Task: estimate the r²SCAN result for rhombohedral IrF$_{3}$ (iridium(III) fluoride) (R-3c, No. 167) (at T = 300 K).
Answer: lattice thermal conductivity 26 W/(m K), isotopically pure lattice thermal conductivity 26 W/(m K), lattice thermal conductivity in 100 nm grains 16 W/(m K), lattice thermal diffusivity 9.6 mm²/s, isochoric heat capacity 2.74 MJ/(m³ K) and heat capacity weighted anharmonic linewidth percent of frequency 2.1

Q: What does r²SCAN give for AgMg3Se4 (Pm-3m)?
A: The field gradient Vzz (Ag) is 0.00 ×10²¹ V/m² and the field gradient Vzz (Mg) is -0.04 ×10²¹ V/m².

Q: What does r²SCAN give for tetragonal SmCoSi (P4/nmm, No. 129)?
A: The interband ε2 (3 eV) is 11 and the interband ε2 (5 eV) is 9.3.

Q: What does r²SCAN give for cubic Mg$_{6}$HfO$_{8}$ (Fm-3m, No. 225)?
A: The calculated band gap is 5.29 eV.

Q: What does HSE06 give for S on the O site (S$_{O}$) in cubic SrIn$_{2}$O$_{4}$ (strontium indium oxide) (Fd-3m, No. 227) (1 out of 16) (remark: doubtful: it includes the strain energy of another functional's geometry)?
A: The substitution energy is 2.14 eV.

Q: What does r2SCAN+rVV10 give for Na2Ag2HgCl6 (C2/m)?
A: The nearest neighbours (Hg–Cl) is 2.60 Å, the nearest neighbours (Ag–Cl) is 2.68 Å and the nearest neighbours (Na–Cl) is 2.75 Å.

Q: What does r2SCAN+rVV10 with HSE06 band edges give for a Te vacancy (V$_{Te}$) in orthorhombic Sr$_{2}$YAlTe$_{5}$ (Cmc2$_{1}$, No. 36) (on the 4a site, fractional coordinates 0, 0.5, 0.42) (remark: further charges may be stable)?
A: The zero phonon line (electron capture at charge +2) is 1.01 eV and the relaxation energy (electron capture at charge +2) is 0.86 eV.

Q: What does r²SCAN give for rhombohedral Ti$_{2}$Pd$_{2}$Sn (R-3m, No. 166)?
A: The absorption of a small sphere in water (400 to 700 nm) is 13 μm²/μm³ and the absorption of a small sphere in water (700 to 1350 nm) is 4.5 μm²/μm³.